Computed values

crystal & space group & observed & method & result \\
\hline
Ag$_3$I$_3$PbSe & R3m, no. 160 & - & HSE06 with spin-orbit coupling & HSE06 single-axis weight of the spin polarisation at the bottom of the conduction band 50 %; HSE06 spin splitting at the conduction band minimum 172 meV; HSE06+SOC band gap 1.27 eV; HSE06 spin splitting at the valence band maximum 107 meV; CBM Rashba splitting coefficient calculated with HSE06 1.92 eV Å; Rashba parameter at the valence band maximum (HSE06) 0.00 eV Å \\
BiBrTe & P3m1, no. 156 & band gap = 0.47 eV (295 K, indirect, absorption edge) & HSE06 with spin-orbit coupling & HSE06 single-axis weight of the spin polarisation at the bottom of the conduction band 50 %; HSE06 spin splitting at the conduction band minimum 147 meV; HSE06+SOC band gap 0.50 eV; HSE06 share of the spin texture along one axis near the VBM 50 %; HSE06 spin splitting at the valence band maximum 169 meV; CBM Rashba splitting coefficient calculated with HSE06 2.68 eV Å \\